Calculated properties

crystal, space group, case, theory, isomer shift against Ir metal (Ir) [mm/s]
KIr₂As₂, I4/mmm, 193Ir Mössbauer spectrum, r2SCAN, -0.76
Ir2AuGa2, P4/mbm, 193Ir Mössbauer spectrum, r2SCAN, -0.74
AgZnIrF₆, P3̄1c, 193Ir Mössbauer spectrum, r2SCAN, -3.08
La₂IrGe₃, Pmm2, 193Ir Mössbauer spectrum, r2SCAN, 0.54
TaCrIr₂, I4/mmm, 193Ir Mössbauer spectrum, r2SCAN, 0.94
Y₅Ir₂Ag₂, Cmce, 193Ir Mössbauer spectrum, r2SCAN, 2.27
HfNiIr, Cmcm, 193Ir Mössbauer spectrum, r2SCAN, 1.06
NdIrP, I4₁md, 193Ir Mössbauer spectrum, r2SCAN, 0.60
Y₂IrCuGa₄, Amm2, 193Ir Mössbauer spectrum, r2SCAN, 0.19